{"compound": "rhombohedral CuBe3AlO5", "space_group": "R3m", "method": "r2SCAN+U", "modulus of rigidity (G) [GPa]": 120, "modulus of elasticity [GPa]": 303}
{"compound": "Y2PtAg", "space_group": "P21/m", "method": "r2SCAN", "modulus of rigidity (G) [GPa]": 25.8, "modulus of elasticity [GPa]": 70.5, "Poisson's coefficient ν": 0.37, "mass density [g/cm³]": 8.59, "bulk modulus [GPa]": 86.8, "Ranganathan–Ostoja-Starzewski anisotropy index": 0.50}
{"compound": "orthorhombic mercury(II) iodide nitrate (Hg(NO3)I)", "space_group": "Pnma", "method": "r2SCAN+rVV10", "modulus of rigidity (G) [GPa]": 5.0, "modulus of elasticity [GPa]": 13.6, "Poisson's coefficient ν": 0.36, "mass density [g/cm³]": 5.41, "bulk modulus [GPa]": 15.3, "Ranganathan–Ostoja-Starzewski anisotropy index": 1.7}
{"compound": "trigonal tricalcium dibismuthide (Ca3Bi2)", "space_group": "P-3m1", "method": "r2SCAN+rVV10", "modulus of rigidity (G) [GPa]": 13.0, "modulus of elasticity [GPa]": 34.0, "Poisson's coefficient ν": 0.31, "mass density [g/cm³]": 5.11, "bulk modulus [GPa]": 24.5, "Ranganathan–Ostoja-Starzewski anisotropy index": 4.9}
{"compound": "rhombohedral BaPtF", "space_group": "R-3m", "method": "r2SCAN", "modulus of rigidity (G) [GPa]": 29.0, "modulus of elasticity [GPa]": 77.2, "Poisson's coefficient ν": 0.33, "mass density [g/cm³]": 8.41, "bulk modulus [GPa]": 74.5, "Ranganathan–Ostoja-Starzewski anisotropy index": 0.69}
{"compound": "Ba3CuAu3", "space_group": "Imm2", "method": "r2SCAN", "modulus of rigidity (G) [GPa]": 15.8, "modulus of elasticity [GPa]": 41.0, "Poisson's coefficient ν": 0.30, "mass density [g/cm³]": 8.17, "bulk modulus [GPa]": 33.9, "Ranganathan–Ostoja-Starzewski anisotropy index": 0.20}
{"compound": "SrV2O5", "space_group": "Pmmn", "method": "r2SCAN+U", "modulus of rigidity (G) [GPa]": 46, "modulus of elasticity [GPa]": 113}
{"compound": "tetragonal VFe4Co", "space_group": "P4/mmm", "method": "r2SCAN", "modulus of rigidity (G) [GPa]": 95.5, "modulus of elasticity [GPa]": 240, "Poisson's coefficient ν": 0.26, "mass density [g/cm³]": 7.78, "bulk modulus [GPa]": 166, "Ranganathan–Ostoja-Starzewski anisotropy index": 0.23}
{"compound": "cubic BaAg4F12", "space_group": "Im-3m", "method": "r2SCAN", "modulus of rigidity (G) [GPa]": 27.2, "modulus of elasticity [GPa]": 73.1, "Poisson's coefficient ν": 0.35, "mass density [g/cm³]": 4.47, "bulk modulus [GPa]": 79.1, "Ranganathan–Ostoja-Starzewski anisotropy index": 1.4}
{"compound": "Nb2GaC MAX phase", "space_group": "P63/mmc", "method": "r2SCAN", "modulus of rigidity (G) [GPa]": 112, "modulus of elasticity [GPa]": 280, "Poisson's coefficient ν": 0.25, "mass density [g/cm³]": 7.69, "bulk modulus [GPa]": 188, "Ranganathan–Ostoja-Starzewski anisotropy index": 0.36, "lab value": "density = 7.73 g/cm³"}
{"compound": "monoclinic Rb2FeI4", "space_group": "P21", "method": "r2SCAN+U+rVV10", "modulus of rigidity (G) [GPa]": 4.2, "modulus of elasticity [GPa]": 11.0, "Poisson's coefficient ν": 0.33, "mass density [g/cm³]": 4.06, "bulk modulus [GPa]": 10.2, "Ranganathan–Ostoja-Starzewski anisotropy index": 3.8}
{"compound": "tetragonal TiV2O6", "space_group": "P42/mnm", "method": "r2SCAN+U", "modulus of rigidity (G) [GPa]": 125, "modulus of elasticity [GPa]": 322}
{"compound": "orthorhombic YPt4", "space_group": "Imma", "method": "r2SCAN", "modulus of rigidity (G) [GPa]": 53, "modulus of elasticity [GPa]": 147}
{"compound": "orthorhombic Hf2TiN2", "space_group": "Immm", "method": "r2SCAN", "modulus of rigidity (G) [GPa]": 81, "modulus of elasticity [GPa]": 216}
{"compound": "Hf2Fe", "space_group": "Fd-3m", "method": "r2SCAN", "modulus of rigidity (G) [GPa]": 54.2, "modulus of elasticity [GPa]": 142, "Poisson's coefficient ν": 0.31, "mass density [g/cm³]": 12.5, "bulk modulus [GPa]": 122, "Ranganathan–Ostoja-Starzewski anisotropy index": 0.00}
{"compound": "orthorhombic Pd3Pb2Te", "space_group": "Cmcm", "method": "r2SCAN", "modulus of rigidity (G) [GPa]": 24, "modulus of elasticity [GPa]": 65}